First-principles data

PbSiO$_{3}$ [Cm, no. 8]; SevenNet-l3i5 (machine-learned potential); unit cell volume (20 atoms): 305.3 Å³; volume per atom: 15.27 Å³
SnSi$_{4}$O$_{9}$ [C2, no. 5]; r2SCAN+rVV10; unit cell volume: 309.3 Å³; number of formula units Z: 2; volume per atom: 11.05 Å³
rocksalt NaBr [Fm$\bar{3}$m, no. 225]; PBE+D3; unit cell volume: 211.8 Å³; number of atoms in the cell: 8
SnNbSe$_{2}$ [P$\bar{6}$m2, no. 187]; DFT (r2SCAN); unit-cell volume (4 atoms): 95.04 Å³; volume per atom: 23.76 Å³
GaO [P6$_{3}$/mmc, no. 194]; r2SCAN+rVV10; unit-cell volume: 101.3 Å³; number of formula units Z: 4
Sc$_{4}$Pd$_{15}$Bi [P4/mmm, no. 123]; DFT (r2SCAN); cell volume: 319.6 Å³; number of atoms in the cell: 20
Th4Pa3Ru3 [P63mc]; DFT (r2SCAN); cell volume V: 510.8 Å³; number of formula units Z: 2; volume per atom: 25.54 Å³
Co$_{2}$InAs [P2$_{1}$, no. 4]; DFT-PBEsol; conventional cell volume (Z = 2): 111.2 Å³
SnC [R3m, no. 160]; DFT-PBE; volume of the unit cell (hexagonal axes, 30 atoms): 492.7 Å³; volume per atom: 16.42 Å³
MgLaNi2Si2 [P-3m1]; PET-OMat-S (machine-learned potential); cell volume V (6 atoms): 102.2 Å³
CdSiN2 [I-42d]; DFT-PBEsol; cell volume (Z = 4): 188.2 Å³
ZrSiO$_{4}$ [F$\bar{4}$3m, no. 216]; SevenNet-l3i5 (machine-learned potential); cell volume V (24 atoms): 577.7 Å³